{"compound": "La3Mg2In3", "space_group": "No. 71", "method": "r2SCAN", "main component V_zz of the EFG tensor at Mg [×10²¹ V/m²]": -0.26, "Mg quadrupolar asymmetry parameter η_Q": 0.07, "magnitude of the Mg quadrupole coupling constant [MHz]": 1.25, "highest pure quadrupole resonance frequency of magnesium [MHz]": 0.374}
{"compound": "PbPdNpSe3", "space_group": "No. 11", "method": "r2SCAN+rVV10", "g(E_F) [per eV per atom]": 0.095}
{"compound": "TaRu3Ge2", "space_group": "P4/mmm", "method": "PET-OMAD-S (machine-learned potential)", "enthalpy of formation [eV atom⁻¹]": -0.33}
{"compound": "V2S", "space_group": "No. 129", "system": "nanosheet, 3L", "method": "r2SCAN+D3(BJ)", "work function φ [eV]": 4.36}
{"compound": "Ba4AsTe2I", "space_group": "I4/mmm", "system": "on the lattice of Ba4SbTe2I", "method": "r2SCAN", "remark": "without LO-TO splitting", "highest phonon wavenumber at q = 0 (without LO–TO splitting) [cm-1]": 148}
{"compound": "Rb2Mg3GeAs4", "space_group": "C222", "method": "r2SCAN+rVV10", "energy above the convex hull [meV per atom]": 10, "cohesive energy of the solid [eV atom⁻¹]": 3.01, "D_calc [g/cm³]": 3.81}
{"compound": "La2SnSe", "space_group": "No. 141", "method": "r2SCAN+rVV10", "main component V_zz of the EFG tensor at Se [×10²¹ V/m²]": -0.09, "Se quadrupolar asymmetry parameter η_Q": 0.00}
{"compound": "C4H7ClN2Na2O4S", "space_group": "No. 74", "method": "r2SCAN+rVV10", "mean phonon frequency ⟨ω⟩ for Na atoms [cm-1]": 186, "mean phonon frequency ⟨ω⟩ for C atoms [cm-1]": 909, "mean phonon frequency ⟨ω⟩ for O atoms [cm-1]": 427, "mean phonon frequency ⟨ω⟩ for N atoms [cm-1]": 762, "mean phonon frequency ⟨ω⟩ for H atoms [cm-1]": 1681, "mean phonon frequency ⟨ω⟩ for S atoms [cm-1]": 237}